{"compound": "orthorhombic Ta6Rh5Ir", "space_group": "Immm", "method": "DFT-r2SCAN", "unit cell volume (24 atoms) [Å³]": 375.6, "volume per atom [Å³]": 15.65}
{"compound": "trigonal GaAl2P3", "space_group": "P3m1", "method": "r2SCANh", "volume of the conventional unit cell (12 atoms) [Å³]": 244.8}